Y3GaS6 (Cmc21), S on Ga's site, in the growth that favours it most
functional: r2SCAN with HSE06 band edges
formation energy with Fermi level at valence band top (charge -3): 6.83 eV

Y2WO6 (P212121, orthorhombic), point defect H_i, in the growth regime where the defect forms most readily
functional: r2SCAN with HSE06 band edges
formation energy with Fermi level at valence band top (charge +1): -2.50 eV
formation energy with Fermi level at valence band top (charge 0): 1.59 eV
formation energy with Fermi level at valence band top (charge -1): 5.99 eV

Ca5Ga2Sb6 (Pbam, orthorhombic), point defect Sn_Sb, Wyckoff site 4h, x = 0.02, y = 0.4, z = 0.5, growth conditions giving the lowest defect formation energy
functional: r2SCAN+rVV10 with HSE06 band edges
formation energy with Fermi level at valence band top (charge -1): 0.48 eV

Ca2Ge3O8 (C2/m, monoclinic), point defect Li_Ca, in the growth regime where the defect forms most readily
functional: r2SCAN with HSE06 band edges
remark: further charges may be stable
formation energy with Fermi level at valence band top (charge +1): 1.68 eV
formation energy with Fermi level at valence band top (charge 0): 1.74 eV
formation energy with Fermi level at valence band top (charge -1): 3.31 eV

3R-MoS2 (R3m, rhombohedral), point defect Mo_S, 3a site at x = 0, y = 0, z = 0.25, growth conditions giving the lowest defect formation energy
functional: r2SCAN+rVV10 with HSE06 band edges
formation energy with Fermi level at valence band top (charge +2): 3.19 eV
formation energy with Fermi level at valence band top (charge +1): 2.68 eV
formation energy with Fermi level at valence band top (charge 0): 3.22 eV
formation energy with Fermi level at valence band top (charge -1): 4.08 eV
formation energy with Fermi level at valence band top (charge -2): 6.38 eV

NaPrO2 (I41/amd), Pr vacancy, in the growth that favours it most
functional: r2SCAN with HSE06 band edges
formation energy with Fermi level at valence band top (charge +1): 4.29 eV
formation energy with Fermi level at valence band top (charge -1): 5.66 eV
formation energy with Fermi level at valence band top (charge -2): 6.87 eV
formation energy with Fermi level at valence band top (charge -3): 8.85 eV

LiAsF6 (R-3), Mg on Li's site, in the growth that favours it most
functional: r2SCAN with HSE06 band edges
remark: further charges may be stable
formation energy with Fermi level at valence band top (charge +1): -4.53 eV

La2MgGeO6 (R-3, rhombohedral), point defect Ca_La, in the growth regime where the defect forms most readily
functional: r2SCAN with HSE06 band edges
formation energy with Fermi level at valence band top (charge -1): 2.63 eV